## W4Nb3 (R3m)
DFT-PBEsol results
intrinsic resistivity at 300 K: 5.0 μΩ cm

## Ca2Y6Ga3Si (I4mm)
DFT-HSE06 results
calculated band gap E_g: 0.00 eV

## amorphous Se-Ge-Sb (22 at.% Ge and 22 at.% Sb, balance Se)
r2SCAN+rVV10 results
remark: a learned potential made the glass; this method failed its lab check; its conductivities tend to be low
thermal conductivity (Allen-Feldman, 300 K): 0.161 W/(m K)
thermal diffusivity at 300 K: 0.121 mm²/s

## ordered Mg0.4Zn0.6O (Imm2)
PET-OMAD-S (machine-learned potential) results
remark: without LO-TO splitting
highest phonon wavenumber at q = 0 (without LO–TO splitting): 567 cm⁻¹

## Ag2MgP2S6 (C2/c), 300 K
r2SCAN+rVV10 results
median mean free path of heat carriers: 26 nm
median group velocity of heat-carrying phonons: 2.3 km s⁻¹
median relaxation time τ of the heat carriers: 11 ps

## Hf3ZrS7Te (Pm), neutral interstitial S, periodic cell with 24 atoms
HSEsol results
remark: doubtful: the average over energy may be far from the value at the Fermi level itself, and can even change the other way
D(E) averaged from about 0.4 eV below to about 0.4 eV above E_F: 0.055 states/eV per atom

## Hf2WPd (P4/mmm), uniaxially strained by +4.5% along [110]
DFT-r2SCAN results
wavenumber of the lowest-lying optical phonon at the Brillouin zone centre (negative if imaginary): 79.56 cm⁻¹

## CeNCl (R-3m)
r2SCAN+rVV10 shifted to the HSE06 gap results
static refractive index n(0): 2.52
high-frequency dielectric constant ε_∞: 6.34
refractive index at 589 nm: 2.98
Δn (long-wavelength limit): 0.131
birefringence Δn at 589 nm: 0.201
direct optical absorption onset E_onset at 1 μm⁻¹: 2.30 eV

## amorphous Zr-Ta-La-O (cation ratio Zr:Ta:La = 63:20:17)
r2SCAN+rVV10 results
remark: a learned potential made the glass
density: 6.18 g cm⁻³

## Ca2LaSbO6 (P21), no spin
DFT-r2SCAN results
ΔE_f: -2.92 eV per atom

## LiCoAs (P4/nmm)
DFT-r2SCAN results
NN Co–As separation: 2.32 Å
NN Li–As separation: 2.68 Å

## B3AlP3As (Pmm2)
PET-OMat-S (machine-learned potential) results
wavenumber of the lowest-lying optical phonon at the Brillouin zone centre (negative if imaginary): 120.8 cm⁻¹

## TiVZn2 (P4/mmm)
DFT-r2SCAN results
NN Ti–V separation: 2.71 Å
shortest Zn–Zn bond length: 2.71 Å

## CaGeTe2 (R-3m)
DFT-HSE06 results
calculated min. direct gap: 2.08 eV

## Pd2ZrAl (R-3m)
DFT-r2SCAN results
⟨q_Bader⟩(Pd): -1.50 e
⟨q_Bader⟩(Zr): 1.73 e
⟨q_Bader⟩(Al): 1.26 e

## cubic Ag3PO4(110)/cubic CdS(110) interface
r2SCAN+rVV10 results
interfacial work of separation: 0.938 J/m^2
shortest film–substrate distance: 2.19 Å
dipole potential step across the interface: -0.0886 eV

## K3CuF7 (P4/mbm)
DFT-r2SCAN results
N_3d(E_F) of Cu in states/(eV·Cu atom): 1.25
N_2p(E_F) of F in states/(eV·F atom): 0.76

## trigonal LiNbO3, antisite Li on the Nb sublattice
r2SCAN with HSE06 band edges results
number of unpaired electrons per defect of charge +1: 1
number of unpaired electrons per defect of charge 0: 0.00
number of unpaired electrons per defect of charge -4: 0.00

## CaNiCN (P4/nmm)
MACE-MPA-0 (machine-learned potential) results
V/N: 11.5 Å³ per atom

## Y2PSe (Pmmn)
DFT-r2SCAN results
volume-normalised absorption cross-section of a small spherical particle in water over 400–700 nm: 9.3 μm²/μm³
volume-normalised absorption cross-section of a small spherical particle in water over 700–1350 nm: 26 μm²/μm³

## ZrGeTe4 (Cmc2_1), temperature: 600, bands: hse06, carriers: holes, doping: 19
AMSET without the carriers' screening of phonons (r2SCAN's bands fitted to HSE06's, with spin-orbit coupling) results
AMSET-predicted Seebeck coefficient α at n_h = 10¹⁹ cm⁻³ and T = 600 K: 307 μV K⁻¹
p-type PF_max (AMSET, 600 K): 16.8 μW/(cm K²)
AMSET best-axis power factor S²σ at optimal hole doping at 600 K: 50.4 μW/(cm K²)
AMSET p-type PF_best/PF_worst at 600 K and the optimal doping for the best axis: 50.0
maximum p-type thermoelectric figure of merit at 600 K (assumed κ_L): 0.51

## BiAl0.5Sc0.5O3/AgNbO3 on BiAl0.5Sc0.5O3(001)
a dielectric-dependent hybrid with spin–orbit coupling results
remark: this method failed a lab check: barrier for electrons
conduction band offset ΔE_c (positive if lower in BiAl0.5Sc0.5O3): -1.041 eV

## Ti8CrSb2 (Immm)
DFT-r2SCAN results
⟨q_Bader⟩(Ti): 0.67 e
⟨q_Bader⟩(Cr): -1.61 e
⟨q_Bader⟩(Sb): -1.88 e

## C10H14F6N2O4V2 (P-1)
r2SCAN+rVV10 results
saturation magnetization: 0.067 T

## BeVF5 (C2/c)
r2SCAN+U results
μ_V: 1.55 μ_B

## Sr2InGaO5 (Cmc2_1)
DFT-r2SCAN results
upper limit of the phonon spectrum: 671 cm⁻¹
highest Γ-point LO phonon wavenumber: 668 cm⁻¹
mean phonon frequency: 299 cm⁻¹
Debye temperature from the first moment of the phonon density of states: 573 K
largest phonon band gap: 13 cm⁻¹
zero-point energy correction: 55.6 meV per atom

## Al2O3 with a crystalline Hf3Nb overlayer, with 7 interfacial O atoms per nm²
r2SCAN with HSE06 band edges results
remark: a learned potential made the glass; doubtful
p-type SBH: 4.805 eV

## Hf2ON2 (I4/mmm)
DFT-r2SCAN results
specific heat capacity at 300 K: 0.234 kJ/(kg K)

## LiCo2GaO4 (I-42m)
PBEsol+DMFT results
remark: not the ground state
highest long-lived on-site d-electron moment in the paramagnetic (PM) phase: 2.857 μ_B
largest instantaneous d-shell magnetic moment: 2.883 μ_B

## BeCu2SiS4 (I-42m)
DFT (LDA) results
ΔE_f: -0.72 eV per atom

## Si2(CN2)N2 (Aea2), W interstitial
DD-RSH-CAM results
zero-phonon energy for electron capture at a centre of charge +1: 4.38 eV
structural relaxation energy after a defect of charge +1 captures an electron: 1.20 eV
avg. phonon energy (e⁻ capture at q = +1): 72 meV
lower-bound Huang-Rhys factor for capture of an electron by the defect with charge +1: 16.6
classical CC-diagram barrier to nonradiative electron trapping by a defect of charge +1: 2.12 eV
photoluminescence peak energy for radiative recombination of a conduction-band electron with the defect in charge state +1: 3.19 eV

## 1T-VSe2, neutral vanadium-site vacancy, V-rich
r2SCAN+rVV10 results
unrelaxed E_form: 4.44 eV
ΔM_tot: -3.4 μ_B